Within DFT (r2SCAN), double perovskite TaScBa2O6 is found to have a shear modulus μ of 103 GPa, a modulus of elasticity of 255 GPa, a transverse contraction ratio of 0.24, a ρ of 7.09 g/cm^3, a bulk modulus of 163 GPa and an elastic anisotropy index Aᵁ of 0.00.
Within DFT (r2SCAN), amorphous SiO2/HfO2 with an oxide layer of 75% Cs and 25% Pa (remark: a learned potential made the glass) is found to have a thickness gain of 3.81 Å and a per-cation energy referenced to the corresponding crystalline oxide of -1.34 eV.
Within DFT (r2SCAN), intermetallic Sc2FeSn2 (C2/m) is found to have a mean net atomic charge of Sc from Bader analysis of 1.47 e, a mean net atomic charge of Fe from Bader analysis of -0.41 e and a mean net atomic charge of Sn from Bader analysis of -1.27 e.
Within DFT (r2SCAN), EuYAl6B8O24 (C2) is found to have a ΔEf of -3.04 eV per atom.
RhKHCl6 (P1) was studied in r²SCAN+rVV10, where its effective mass of electrons at an angle of 10° to [11−1] equals 1.3 m₀, its effective mass of electrons at an angle of 7° to [111] equals 1.7 m₀ and its effective mass of electrons at an angle of 3° to [1−10] equals 16 m₀.
Within hybrid DFT (HSE06), LiVO2(IO3)2 (P21/c) is found to have a calculated lowest direct bandgap of 4.23 eV, a calculated band-gap energy (incl. SOC) of 4.16 eV and a calculated smallest direct gap including spin–orbit coupling (SOC) of 4.21 eV.
Within DFT (r2SCAN), intermetallic Sc6MgSn (P4/mmm) is found to have a ΔEf of -0.23 eV per atom.
crystalline HfZrC2 in contact with a-HfO2, interfacial oxygen 2 nm⁻² was studied in r²SCAN with HSE06 band edges (remark: a learned potential made the glass; doubtful), where its φBp equals 4.533 eV.